Calculated properties

When triclinic CuWO4 is calculated with r²SCAN, the vibrational entropy (50 K) is 8.4 J/(mol K), the vibrational entropy (100 K) is 29.4 J/(mol K), the vibrational entropy (200 K) is 75.6 J/(mol K), the vibrational entropy (298 K) is 115.2 J/(mol K), the vibrational entropy (600 K) is 202.8 J/(mol K) and the vibrational entropy (1000 K) is 274.8 J/(mol K). Experiment gives CuWO4 (P-1) a standard entropy of 129 J/(mol K) (298 K).
When La3NiGaS7 in P63 is calculated with r²SCAN, the vibrational entropy (50 K) is 41 J/(mol K), the vibrational entropy (100 K) is 126 J/(mol K), the vibrational entropy (200 K) is 277 J/(mol K), the vibrational entropy (298 K) is 383 J/(mol K), the vibrational entropy (600 K) is 583 J/(mol K) and the vibrational entropy (1000 K) is 734 J/(mol K).
We ran r²SCAN on BaSrAl4O8 in Imm2 and found that its vibrational entropy (50 K) is 21 J/(mol K), its vibrational entropy (100 K) is 70 J/(mol K), its vibrational entropy (200 K) is 169 J/(mol K), its vibrational entropy (298 K) is 256 J/(mol K), its vibrational entropy (600 K) is 454 J/(mol K) and its vibrational entropy (1000 K) is 620 J/(mol K).
When TlNdSe2 in R-3m is calculated with r2SCAN+rVV10, the vibrational entropy (50 K) is 39.6 J/(mol K), the vibrational entropy (100 K) is 88.0 J/(mol K), the vibrational entropy (200 K) is 150.0 J/(mol K), the vibrational entropy (298 K) is 188.8 J/(mol K), the vibrational entropy (600 K) is 257.6 J/(mol K) and the vibrational entropy (1000 K) is 308.4 J/(mol K).
When LuTiO3 perovskite is calculated with r2SCAN+U, the vibrational entropy (50 K) is 7.5 J/(mol K), the vibrational entropy (100 K) is 26.0 J/(mol K), the vibrational entropy (200 K) is 66.0 J/(mol K), the vibrational entropy (298 K) is 101.5 J/(mol K), the vibrational entropy (600 K) is 178.0 J/(mol K) and the vibrational entropy (1000 K) is 239.0 J/(mol K).
When Ba2ScGaSe5 in Cmc2_1 is calculated with r2SCAN+rVV10, the vibrational entropy (50 K) is 50.4 J/(mol K), the vibrational entropy (100 K) is 139.5 J/(mol K), the vibrational entropy (200 K) is 270.0 J/(mol K), the vibrational entropy (298 K) is 353.7 J/(mol K), the vibrational entropy (600 K) is 507.6 J/(mol K) and the vibrational entropy (1000 K) is 621.9 J/(mol K).
We ran r²SCAN on NaClO3 in P2_13 and found that its vibrational entropy (50 K) is 12.0 J/(mol K), its vibrational entropy (100 K) is 40.0 J/(mol K), its vibrational entropy (200 K) is 85.5 J/(mol K), its vibrational entropy (298 K) is 119.5 J/(mol K), its vibrational entropy (600 K) is 191.0 J/(mol K) and its vibrational entropy (1000 K) is 250.5 J/(mol K). Experiment gives it a standard entropy of 123.4 J/(mol K) (298 K).
We ran r2SCAN+U on MnSc2O4 in Fd-3m and found that its vibrational entropy (50 K) is 4.2 J/(mol K), its vibrational entropy (100 K) is 22.4 J/(mol K), its vibrational entropy (200 K) is 74.2 J/(mol K), its vibrational entropy (298 K) is 122.5 J/(mol K), its vibrational entropy (600 K) is 228.9 J/(mol K) and its vibrational entropy (1000 K) is 314.3 J/(mol K).
We ran r²SCAN on Mg3MnN4 in Pmn2_1 and found that its vibrational entropy (50 K) is 4.0 J/(mol K), its vibrational entropy (100 K) is 21.6 J/(mol K), its vibrational entropy (200 K) is 72.8 J/(mol K), its vibrational entropy (298 K) is 122.4 J/(mol K), its vibrational entropy (600 K) is 236.8 J/(mol K) and its vibrational entropy (1000 K) is 332.8 J/(mol K).
When CrB-type ZrAl is calculated with r²SCAN, the vibrational entropy (50 K) is 3.6 J/(mol K), the vibrational entropy (100 K) is 15.4 J/(mol K), the vibrational entropy (200 K) is 38.6 J/(mol K), the vibrational entropy (298 K) is 55.8 J/(mol K), the vibrational entropy (600 K) is 88.8 J/(mol K) and the vibrational entropy (1000 K) is 114.0 J/(mol K).
When InSb2Se3 in P-3m1 is calculated with r2SCAN+rVV10, the vibrational entropy (50 K) is 51.0 J/(mol K), the vibrational entropy (100 K) is 118.2 J/(mol K), the vibrational entropy (200 K) is 208.8 J/(mol K), the vibrational entropy (298 K) is 266.4 J/(mol K), the vibrational entropy (600 K) is 369.0 J/(mol K) and the vibrational entropy (1000 K) is 445.2 J/(mol K).
We ran r²SCAN on BaPd2O3 in I41/amd and found that its vibrational entropy (50 K) is 19.2 J/(mol K), its vibrational entropy (100 K) is 54.0 J/(mol K), its vibrational entropy (200 K) is 112.2 J/(mol K), its vibrational entropy (298 K) is 156.6 J/(mol K), its vibrational entropy (600 K) is 249.6 J/(mol K) and its vibrational entropy (1000 K) is 323.4 J/(mol K).
We ran r²SCAN on T′-Nd2CuO4 in I4/mmm and found that its vibrational entropy (50 K) is 11.2 J/(mol K), its vibrational entropy (100 K) is 42.0 J/(mol K), its vibrational entropy (200 K) is 107.1 J/(mol K), its vibrational entropy (298 K) is 161.0 J/(mol K), its vibrational entropy (600 K) is 270.9 J/(mol K) and its vibrational entropy (1000 K) is 357.7 J/(mol K).
We ran r²SCAN on V3S4 in C2/m and found that its vibrational entropy (50 K) is 6.3 J/(mol K), its vibrational entropy (100 K) is 35.0 J/(mol K), its vibrational entropy (200 K) is 106.4 J/(mol K), its vibrational entropy (298 K) is 163.1 J/(mol K), its vibrational entropy (600 K) is 276.5 J/(mol K) and its vibrational entropy (1000 K) is 364.0 J/(mol K).
We ran r2SCAN+rVV10 on BeTe in R-3m and found that its vibrational entropy (50 K) is 8.6 J/(mol K), its vibrational entropy (100 K) is 21.6 J/(mol K), its vibrational entropy (200 K) is 42.2 J/(mol K), its vibrational entropy (298 K) is 58.0 J/(mol K), its vibrational entropy (600 K) is 89.8 J/(mol K) and its vibrational entropy (1000 K) is 114.6 J/(mol K).
We ran r2SCAN+U on K2SrNi(NO2)6 in Fm-3 and found that its vibrational entropy (50 K) is 53 J/(mol K), its vibrational entropy (100 K) is 174 J/(mol K), its vibrational entropy (200 K) is 374 J/(mol K), its vibrational entropy (298 K) is 517 J/(mol K), its vibrational entropy (600 K) is 818 J/(mol K) and its vibrational entropy (1000 K) is 1069 J/(mol K).